CdPbSSe (R3m) / PET-OMAD-S (machine-learned potential) / conventional cell volume (hexagonal axes, 12 atoms) 286.1 Å³
B2 CoFe (Pm-3m) / r2SCAN meta-GGA / unit cell volume (2 atoms) 22.80 Å³
Sr2LuMn2FeO9 (Pnma) / r2SCAN+U / unit cell volume (60 atoms) 672.6 Å³
fluorite-type AuIn2 / B3LYP / volume of the unit cell 314.5 Å³ / number of formula units Z 4
ZnIn2Te2Se2 (C2) / N12 / unit cell volume 427.4 Å³ / number of formula units Z 2
alpha-ThSi2-type lanthanum digermanide / DFT-LDA / unit cell volume 274.8 Å³ / number of formula units Z 4
Cd3PClI2 (Pm) / GGA-PBEsol / volume of the unit cell 231.3 Å³ / number of formula units Z 1
lonsdaleite (carbon) (P63/mmc) / rVV10 / unit cell volume (4 atoms) 23.09 Å³
K2ZnO2 (Immm) / MACE-MPA-0 (machine-learned potential) / volume of the unit cell (10 atoms) 182.0 Å³
NiAgAl6 (P-6m2) / GGA-PBE / conventional cell volume (Z = 1) 132.7 Å³ / volume per atom 16.59 Å³
hexagonal close-packed nickel / PET-OMat-S (machine-learned potential) / unit cell volume 21.63 Å³ / number of atoms in the cell 2
BaIn2RuO6 (C2/m) / r2SCAN meta-GGA / cell volume V 329.6 Å³ / number of atoms in the cell 20
Os (P63/mmc) / HSEsol / volume of the unit cell (2 atoms) 27.20 Å³
zinc-blende GaN (F-43m) / GGA-PBE / volume of the conventional unit cell (8 atoms) 94.15 Å³
Sr2Fe2OS2Br2 (I4/mmm) / GGA-PBEsol / volume of the conventional unit cell (18 atoms) 349.5 Å³
CdIn4As4Se (R3m) / r2SCAN+rVV10 / volume of the unit cell (hexagonal axes, Z = 3) 846.0 Å³ / volume per atom 28.20 Å³
Gd2O2BrCl (P4mm) / r2SCAN+rVV10 / unit cell volume 110.5 Å³ / number of formula units Z 1
Mg2Zn3Te5 (R3m) / r2SCAN meta-GGA / conventional cell volume (hexagonal axes) 917.7 Å³ / number of formula units Z 3 / volume per atom 30.59 Å³
BaPbMgN6Ge6O6 (R3) / MACE-MPA-0 (machine-learned potential) / unit-cell volume (hexagonal axes, Z = 3) 1007 Å³
gamma-titanium aluminide (P4/mmm) / GGA-PBEsol / volume of the conventional unit cell 31.53 Å³ / number of formula units Z 1
SrPdRuGe2 (I-4m2) / HSE06 hybrid DFT / unit cell volume (10 atoms) 192.1 Å³
Hf7O11N2 (C2/m) / GGA-PBE / cell volume (Z = 2) 568.4 Å³
YbMnGe (P-62m) / r2SCAN meta-GGA / unit cell volume (Z = 3) 179.1 Å³
Ag2CuO3 (C2/c) / MACE-MPA-0 (machine-learned potential) / volume of the conventional unit cell 325.1 Å³ / number of formula units Z 4 / volume per atom 13.55 Å³